formula; symmetry; case; method; remark; result
SnPtScLi; F-43m; +1% biaxial strain in the (001) plane; HSEsol; -; theoretical VBM–CBM gap 1.05 eV
Pd7Mn; Fm-3m; double counting: fixed, bands: r2scan, kelvin: 600; r²SCAN+DMFT at 600 K with a fixed double counting, paramagnetic; -; "energy gap from paramagnetic DMFT 0.0 eV; largest long-lived local moment along one axis in paramagnetic DMFT 4.24 Bohr magnetons; maximum instantaneous local moment along a single axis (DMFT) 4.31 Bohr magnetons"
MgCu2SiTe4; I-4; -; DD-r²SCANH with spin-orbit coupling; -; offset of the lowest direct gap above the band gap computed with DD-r²SCANH 0.18 eV
Al2Au3Cu4; P-1; -; r²SCAN; -; "plasma frequency ω_p 6.93 eV; root-mean-square Fermi velocity 9.61 ×10⁵ m/s; product of resistivity and mean free path 10.3 ×10⁻¹⁶ Ω m²; lowest plasma frequency ω_p 6.27 eV; ħω_p (max) 7.46 eV; resistivity × MFP along the best axis 9.03 ×10⁻¹⁶ Ω m²"
RuCeB2(111) surface; Pnma; -; r²SCAN; -; surface energy γ 2.00 J/m²
Ga2Au4MgBa; R-3m; -; r²SCAN; -; cell volume per atom 21.3 Å³/atom
AuNa2KO2; Pnnm; at 300 K; r²SCAN; -; "lattice contribution to the thermal conductivity 2.3 W m-1 K-1; isotope-pure lattice thermal conductivity (LTC) 2.3 W m-1 K-1; lattice thermal conductivity at a crystallite size of 100 nm 1.8 W m-1 K-1; lattice thermal diffusivity 1.1 mm²/s; C_V 2.05 MJ/(m³ K); heat-capacity-weighted anharmonic phonon linewidth as a percentage of frequency 3.3"
Co2Sc3Si4; C2/m; -; r²SCAN; -; "real part of the dielectric function at 633 nm 4.1; imaginary part of the dielectric constant at a wavelength of 633 nm 18"
film of P63/mmc Mg(0001) on P4/mmm TaRu(110); -; -; r²SCAN+rVV10; -; "separation work 2.73 J/m²; shortest film–substrate distance 2.61 Å; contact potential difference -0.896 eV"
Ga2Ca2NaN2H; I4/mmm; -; r²SCAN; -; E_form -0.67 eV/atom
YSc3(BO3)4; R32; holes; r²SCAN with spin–orbit coupling; -; "maximum PF/τ at 300 K 8.5 ×10¹⁰ W/(m K² s); maximum PF/τ at 600 K 16 ×10¹⁰ W/(m K² s); maximum PF/τ at 900 K 20 ×10¹⁰ W/(m K² s)"
P-6m2 LiPd(10-11) on P63/mmc Ti2AlN(0001); -; -; r²SCAN+rVV10; -; "separation work 3.49 J/m²; shortest film–substrate distance 2.46 Å; contact potential difference -1.17 eV"
Mg4STe3; Amm2; -; r²SCAN; without LO-TO splitting; highest-frequency Γ mode without LO–TO splitting 304 cm^-1
BaIn2O4; P21/c; Ba and In on each other's sites, charge: 0; r²SCAN; -; formation energy of a close antisite pair 0.89 eV
Bi4Ba3; Fdd2; -; r²SCAN+rVV10; -; "single-crystal elastic constant C44 10.6 GPa; single-crystal elastic constant C55 5.9 GPa; single-crystal elastic constant C66 18.7 GPa"
MoW2Nb; Immm; -; r²SCAN; -; cell volume per atom 16.3 Å³/atom
MoCa2O5; C2; -; r²SCAN; signs depend on the cell's orientation; "e34 component of the piezoelectric stress tensor -0.01 C/m²; e36 component of the piezoelectric stress tensor -0.06 C/m²"
Hf3Al2N5; P3m1; -; r²SCAN; the magnetic order is undecided; net magnetization 0.03 μB/atom
Sn2GeSi5; Cmm2; -; r²SCAN; -; cell volume per atom 23.7 Å³/atom
I-42d CuAlTe2(001)/F-43m ZnTe(100), coincidence cell 2; -; -; r²SCAN+rVV10 with HSE06 band edges; not checked against measurements; "VBO (CuAlTe2 relative to ZnTe) 0.21 eV; CBO (CuAlTe2 relative to ZnTe) 0.29 eV"
Ga2MoSi; C2/c; -; r²SCAN; -; cell volume per atom 17.5 Å³/atom
Sc4C2S; Cmcm; -; r²SCAN; -; "largest local moment 0.13 Bohr magnetons; magnetization 0.00 T; Fermi-level spin polarization magnitude 0.00 %; magnetic energy difference ΔE = E_other − E_FM (lowest-energy other order) -24 meV per magnetic atom"
NiPS3; R-3; at 600 K; r²SCAN+rVV10; -; "phonon frequency below which 50% of the heat is carried 64 cm^-1; phonon frequency below which 90% of the heat is carried 123 cm^-1"
VAgAs2Se6; P1; -; r²SCAN+rVV10; -; E_exf per unit area 17.3 meV/Å²